Crystal; Space group; Method; Unit cell volume [Å³]; Number of atoms in the cell; Volume per atom [Å³]
orthorhombic FeRhAs2; Pmn21, orthorhombic; DFT-PBEsol; 112.6; 8; 14.08